Q: What does r2SCAN give for Mg2RhIr2Zn5 [P4/mbm]?
A: The partial DOS of Rh 4d states at E_F per eV and Rh atom is 0.65, the partial DOS of Ir 5d states at E_F per eV and Ir atom is 0.38 and the partial DOS of Zn 3d states at E_F per eV and Zn atom is 0.009.

Task: estimate the r2SCAN result for tetragonal Hf5Ga2Sb [I4/mcm, no. 140].
Answer: partial DOS of Hf 5d states at E_F per eV and Hf atom 1.18, partial DOS of Ga 4s states at E_F per eV and Ga atom 0.012, partial DOS of Ga 4p states at E_F per eV and Ga atom 0.25, partial DOS of Sb 5s states at E_F per eV and Sb atom 0.012 and partial DOS of Sb 5p states at E_F per eV and Sb atom 0.078

Task: estimate the r2SCAN result for cubic Ba2PtInO6 [Fm-3m, no. 225].
Answer: partial DOS of Ba 5d states at E_F per eV and Ba atom 0.086, partial DOS of Pt 5d states at E_F per eV and Pt atom 1.74, partial DOS of In 5s states at E_F per eV and In atom 0.001, partial DOS of In 5p states at E_F per eV and In atom 0.030 and partial DOS of O 2p states at E_F per eV and O atom 0.50

Task: estimate the r2SCAN+rVV10 result for trigonal ordered HgSe0.2S0.8 [P3m1, no. 156].
Answer: partial DOS of Hg 5d states at E_F per eV and Hg atom 0.002, partial DOS of Se 4p states at E_F per eV and Se atom 0.054 and partial DOS of S 3p states at E_F per eV and S atom 0.005

Task: estimate the r2SCAN result for Rb6PaO6 [R-3].
Answer: partial DOS of Pa 6d states at E_F per eV and Pa atom 0.006, partial DOS of Pa 5f states at E_F per eV and Pa atom 0.50 and partial DOS of O 2p states at E_F per eV and O atom 1.37

Task: estimate the r2SCAN+rVV10 result for La5GeBi2 [Pbam].
Answer: partial DOS of La 5d states at E_F per eV and La atom 1.22, partial DOS of La 4f states at E_F per eV and La atom 0.085, partial DOS of Ge 4s states at E_F per eV and Ge atom 0.029, partial DOS of Ge 4p states at E_F per eV and Ge atom 0.15, partial DOS of Bi 6s states at E_F per eV and Bi atom 0.006 and partial DOS of Bi 6p states at E_F per eV and Bi atom 0.069

Q: What does r2SCAN give for orthorhombic Ti8CoAl2 [Immm, no. 71]?
A: The partial DOS of Ti 3d states at E_F per eV and Ti atom is 0.80, the partial DOS of Co 3d states at E_F per eV and Co atom is 0.45 and the partial DOS of Al 3p states at E_F per eV and Al atom is 0.19.

Task: estimate the r2SCAN result for rhombohedral Li2AgGe [R-3m, no. 166].
Answer: partial DOS of Ag 4d states at E_F per eV and Ag atom 0.043, partial DOS of Ge 4s states at E_F per eV and Ge atom 0.018 and partial DOS of Ge 4p states at E_F per eV and Ge atom 0.39

Q: What does r2SCAN give for rhombohedral BaMgAu2 [R-3m, no. 166]?
A: The partial DOS of Ba 5d states at E_F per eV and Ba atom is 0.74 and the partial DOS of Au 5d states at E_F per eV and Au atom is 0.040.

Q: What does r2SCAN give for rhombohedral ordered Na0.5Li2.5Sn2 [R3m, no. 160]?
A: The partial DOS of Sn 5s states at E_F per eV and Sn atom is 0.066 and the partial DOS of Sn 5p states at E_F per eV and Sn atom is 0.43.

Q: What does r2SCAN give for rhombohedral CuHf4N3 [R-3m, no. 166]?
A: The partial DOS of Cu 3d states at E_F per eV and Cu atom is 0.053, the partial DOS of Hf 5d states at E_F per eV and Hf atom is 0.35 and the partial DOS of N 2p states at E_F per eV and N atom is 0.090.

Q: What does r2SCAN+rVV10 give for monoclinic Ag2InTe3 [Cc, no. 9]?
A: The partial DOS of Ag 4d states at E_F per eV and Ag atom is 0.24, the partial DOS of In 5s states at E_F per eV and In atom is 0.012, the partial DOS of In 5p states at E_F per eV and In atom is 0.051, the partial DOS of Te 5s states at E_F per eV and Te atom is 0.007 and the partial DOS of Te 5p states at E_F per eV and Te atom is 0.71.

Task: estimate the r2SCAN result for tetragonal HfRh4Zn2Sn [P4/mmm, no. 123].
Answer: partial DOS of Hf 5d states at E_F per eV and Hf atom 0.14, partial DOS of Rh 4d states at E_F per eV and Rh atom 0.21, partial DOS of Zn 3d states at E_F per eV and Zn atom 0.004, partial DOS of Sn 5s states at E_F per eV and Sn atom 0.030 and partial DOS of Sn 5p states at E_F per eV and Sn atom 0.18

Task: estimate the r2SCAN result for hexagonal Ti5NbSn3 [P63/mcm, no. 193].
Answer: partial DOS of Ti 3d states at E_F per eV and Ti atom 0.82, partial DOS of Nb 4d states at E_F per eV and Nb atom 0.99, partial DOS of Sn 5s states at E_F per eV and Sn atom 0.011 and partial DOS of Sn 5p states at E_F per eV and Sn atom 0.089

Q: What does r2SCAN give for monoclinic Ca2ReN3 [C2/c, no. 15]?
A: The partial DOS of Ca 3d states at E_F per eV and Ca atom is 0.059, the partial DOS of Re 5d states at E_F per eV and Re atom is 0.26 and the partial DOS of N 2p states at E_F per eV and N atom is 0.055.

Task: estimate the r2SCAN result for hexagonal Sc3Mg3PtAu2 [P-62m, no. 189].
Answer: partial DOS of Sc 3d states at E_F per eV and Sc atom 1.42, partial DOS of Pt 5d states at E_F per eV and Pt atom 0.12 and partial DOS of Au 5d states at E_F per eV and Au atom 0.063

Q: What does r2SCAN+rVV10 give for rhombohedral AcCr4Se8 [R-3m, no. 166]?
A: The partial DOS of Cr 3d states at E_F per eV and Cr atom is 0.20, the partial DOS of Ac 6d states at E_F per eV and Ac atom is 0.029, the partial DOS of Ac 5f states at E_F per eV and Ac atom is 0.025 and the partial DOS of Se 4p states at E_F per eV and Se atom is 0.35.

Task: estimate the r2SCAN result for Y2CoCu [P21/m].
Answer: partial DOS of Y 4d states at E_F per eV and Y atom 0.75, partial DOS of Co 3d states at E_F per eV and Co atom 0.63 and partial DOS of Cu 3d states at E_F per eV and Cu atom 0.077

Task: estimate the r2SCAN result for tetragonal BaRu2B2 [I4/mmm, no. 139].
Answer: partial DOS of Ba 5d states at E_F per eV and Ba atom 0.40, partial DOS of Ru 4d states at E_F per eV and Ru atom 0.75 and partial DOS of B 2p states at E_F per eV and B atom 0.13

Task: estimate the r2SCAN result for tetragonal ZrNiBN [P4/nmm, no. 129].
Answer: partial DOS of Zr 4d states at E_F per eV and Zr atom 0.48, partial DOS of Ni 3d states at E_F per eV and Ni atom 0.61, partial DOS of B 2p states at E_F per eV and B atom 0.14 and partial DOS of N 2p states at E_F per eV and N atom 0.092

Task: estimate the r2SCAN result for monoclinic Lu5Co4Si14 [P21/c, no. 14].
Answer: partial DOS of Lu 5d states at E_F per eV and Lu atom 0.40, partial DOS of Lu 4f states at E_F per eV and Lu atom 0.003, partial DOS of Co 3d states at E_F per eV and Co atom 0.47 and partial DOS of Si 3p states at E_F per eV and Si atom 0.13

Q: What does r2SCAN give for tetragonal Sr2Pd3SnAs4 [P-4m2, no. 115]?
A: The partial DOS of Sr 4d states at E_F per eV and Sr atom is 0.17, the partial DOS of Pd 4d states at E_F per eV and Pd atom is 0.31, the partial DOS of Sn 5s states at E_F per eV and Sn atom is 0.12, the partial DOS of Sn 5p states at E_F per eV and Sn atom is 0.14, the partial DOS of As 4s states at E_F per eV and As atom is 0.041 and the partial DOS of As 4p states at E_F per eV and As atom is 0.42.

Task: estimate the r2SCAN+rVV10 result for orthorhombic NiSeCl [Pmmn, no. 59].
Answer: partial DOS of Ni 3d states at E_F per eV and Ni atom 0.35, partial DOS of Se 4p states at E_F per eV and Se atom 0.45 and partial DOS of Cl 3p states at E_F per eV and Cl atom 0.13

Q: What does r2SCAN give for tetragonal Hf2AgIn [P4/mmm, no. 123]?
A: The partial DOS of Hf 5d states at E_F per eV and Hf atom is 1.11, the partial DOS of Ag 4d states at E_F per eV and Ag atom is 0.082, the partial DOS of In 5s states at E_F per eV and In atom is 0.019 and the partial DOS of In 5p states at E_F per eV and In atom is 0.17.